{"compound": "ScMgNO", "space_group": "Pmma, No. 51", "method": "r2SCAN+D3(BJ)-ATM", "lowest optical phonon at the zone centre (negative if imaginary) [cm⁻¹]": 131.0, "mean electronic relative permittivity": 4.597, "long-wavelength refractive index (mean over directions)": 2.144}
{"compound": "CaAl2S4", "space_group": "P-42m", "method": "PBEsol+D3(BJ)", "lowest optical phonon at the zone centre (negative if imaginary) [cm⁻¹]": 83.60}
{"compound": "Nb-W-Mo compound Nb4W3Mo2", "space_group": "P-3m1, No. 164", "method": "DFT (PBEsol)", "lowest optical phonon at the zone centre (negative if imaginary) [cm⁻¹]": 109.3}
{"compound": "vulcanite cupric telluride", "method": "DFT-LDA", "lowest optical phonon at the zone centre (negative if imaginary) [cm⁻¹]": 61.74}
{"compound": "lithium barium strontium phosphide Li2BaSrP2", "space_group": "P-3m1, No. 164", "method": "N12", "lowest optical phonon at the zone centre (negative if imaginary) [cm⁻¹]": 72.90}
{"compound": "LiZrBi", "space_group": "P4/nmm", "method": "DFT (PBEsol)", "lowest optical phonon at the zone centre (negative if imaginary) [cm⁻¹]": 42.61}
{"compound": "yttrium aluminum selenide Y2Al2Se", "space_group": "R-3m, No. 166", "method": "DFT (PBEsol)", "lowest optical phonon at the zone centre (negative if imaginary) [cm⁻¹]": 130.3, "resistivity from phonons at 300 K (in the basal plane) [μΩ cm]": 30.15, "resistivity from phonons at 300 K (along c) [μΩ cm]": 31.93, "electron-phonon coupling constant λ": 0.223, "electrons' mean free path at 300 K [nm]": 13.95}
{"compound": "Co2C", "space_group": "Pnnm", "system": "-2.25% biaxial strain in the (001) plane", "method": "WC", "lowest optical phonon at the zone centre (negative if imaginary) [cm⁻¹]": 172.1}
{"compound": "GaLi2BSe4", "space_group": "I-4, No. 82", "method": "DFT (r2SCAN)", "lowest optical phonon at the zone centre (negative if imaginary) [cm⁻¹]": 80.84, "mean electronic relative permittivity": 5.572, "long-wavelength refractive index (mean over directions)": 2.361, "birefringence (extraordinary less ordinary index)": 0.072}
{"compound": "SrSnS3", "space_group": "C2/m", "method": "vdW-DF-cx", "lowest optical phonon at the zone centre (negative if imaginary) [cm⁻¹]": -58.67}
{"compound": "VIr", "space_group": "P4/mmm", "system": "on the lattice of VNi", "method": "HISS+SOC", "lowest optical phonon at the zone centre (negative if imaginary) [cm⁻¹]": 255.4}
{"compound": "Zr-Ta-Ir-Rh compound Zr6Ta3Ir2Rh", "space_group": "Cmmm, No. 65", "method": "DFT (PBEsol)", "lowest optical phonon at the zone centre (negative if imaginary) [cm⁻¹]": 38.16}
{"compound": "Ba2SeH2", "space_group": "I4/mmm, No. 139", "system": "-1% biaxial strain in the (100) plane", "method": "HISS", "lowest optical phonon at the zone centre (negative if imaginary) [cm⁻¹]": 75.27}
{"compound": "ordered In0.75Al0.25As", "space_group": "P3m1, No. 156", "method": "DFT (PBEsol)", "lowest optical phonon at the zone centre (negative if imaginary) [cm⁻¹]": 35.43, "mean lattice thermal conductivity at 300 K [W/(m K)]": 14.82, "lattice thermal conductivity across the c axis at 300 K [W/(m K)]": 16.19, "mean lattice thermal conductivity at 300 K with a single isotope of each element [W/(m K)]": 14.83}
{"compound": "Nb2CSi", "space_group": "Pmn2_1, No. 31", "method": "PET-OMat-S (machine-learned potential)", "lowest optical phonon at the zone centre (negative if imaginary) [cm⁻¹]": 131.9}
{"compound": "calcium lithium zinc phosphide Ca3Li2Zn2P4", "space_group": "P-3m1, No. 164", "method": "DFT (r2SCAN)", "lowest optical phonon at the zone centre (negative if imaginary) [cm⁻¹]": 67.99}
{"compound": "ordered AlP0.75As0.25", "space_group": "Amm2, No. 38", "method": "DFT (PBEsol)", "lowest optical phonon at the zone centre (negative if imaginary) [cm⁻¹]": 81.45, "mean electronic relative permittivity": 8.585, "mean lattice thermal conductivity at 300 K [W/(m K)]": 43.91, "mean lattice thermal conductivity at 300 K with a single isotope of each element [W/(m K)]": 43.91, "long-wavelength refractive index (mean over directions)": 2.930}
{"compound": "Fr2WOCl5", "space_group": "I4mm", "system": "at 4 GPa", "method": "PET-MAD-S 1.6 (machine-learned potential)", "lowest optical phonon at the zone centre (negative if imaginary) [cm⁻¹]": 29.81}
{"compound": "Ca-Cd-Pd compound Ca8CdPd3", "space_group": "P422, No. 89", "method": "DFT (PBEsol)", "lowest optical phonon at the zone centre (negative if imaginary) [cm⁻¹]": 25.08}
{"compound": "AlIn2NAs2", "space_group": "P3m1, No. 156", "system": "on the lattice of In2AlNSb2", "method": "DFT (r2SCAN)", "lowest optical phonon at the zone centre (negative if imaginary) [cm⁻¹]": 47.94}
{"compound": "CdNaPS4", "space_group": "I-4, No. 82", "method": "DFT (PBEsol)", "lowest optical phonon at the zone centre (negative if imaginary) [cm⁻¹]": 28.06, "mean electronic relative permittivity": 4.344, "long-wavelength refractive index (mean over directions)": 2.084, "birefringence (extraordinary less ordinary index)": -0.007}
{"compound": "Bi2Au3La3SbH3", "space_group": "R3, No. 146", "method": "hybrid DFT (HSE06)", "lowest optical phonon at the zone centre (negative if imaginary) [cm⁻¹]": 43.28}
{"compound": "O1-nickel(IV) oxide", "system": "+4.5% shear strain between [11-20] and [0001]", "method": "r2SCAN+D3(BJ)", "lowest optical phonon at the zone centre (negative if imaginary) [cm⁻¹]": 531.2}
{"compound": "Zn5Be2Se2Te5", "space_group": "R3m, No. 160", "method": "PET-OMat-S (machine-learned potential)", "lowest optical phonon at the zone centre (negative if imaginary) [cm⁻¹]": 25.80}
{"compound": "Mg4SSe3", "space_group": "Pm-3m", "method": "DFT (r2SCAN)", "lowest optical phonon at the zone centre (negative if imaginary) [cm⁻¹]": 81.55}
{"compound": "Rh-Cu-Al compound Rh2CuAl", "space_group": "Fm-3m, No. 225", "method": "MACE-MPA-0 (machine-learned potential)", "lowest optical phonon at the zone centre (negative if imaginary) [cm⁻¹]": 163.7}
{"compound": "Au-Ni-Zn compound AuNi2Zn", "space_group": "I-4m2, No. 119", "system": "on the lattice of AuCu2Zn", "method": "MACE-MPA-0 (machine-learned potential)", "lowest optical phonon at the zone centre (negative if imaginary) [cm⁻¹]": 86.91}
{"compound": "tantalum nickel silicide TaNiSi", "space_group": "C2/m, No. 12", "method": "DFT (PBEsol)", "lowest optical phonon at the zone centre (negative if imaginary) [cm⁻¹]": 124.3, "electron-phonon coupling constant λ": 0.337, "electrons' mean free path at 300 K [nm]": 6.012}
{"compound": "PtAu2Zn", "space_group": "P4/mmm", "method": "DFT (PBEsol)", "lowest optical phonon at the zone centre (negative if imaginary) [cm⁻¹]": 86.19, "resistivity from phonons at 300 K (in the basal plane) [μΩ cm]": 8.032, "resistivity from phonons at 300 K (along c) [μΩ cm]": 18.53, "electron-phonon coupling constant λ": 0.181, "electrons' mean free path at 300 K [nm]": 22.30}
{"compound": "rubidium magnesium antimonide RbMgSb", "space_group": "P4/nmm, No. 129", "method": "DFT-LDA", "lowest optical phonon at the zone centre (negative if imaginary) [cm⁻¹]": 63.82}
{"compound": "cubic perovskite CaNbO3", "space_group": "Pm-3m", "method": "DFT (PBEsol)", "lowest optical phonon at the zone centre (negative if imaginary) [cm⁻¹]": -93.59}
{"compound": "Ga2B2AsP3", "space_group": "Pm, No. 6", "method": "DFT (PBEsol)", "lowest optical phonon at the zone centre (negative if imaginary) [cm⁻¹]": 73.29}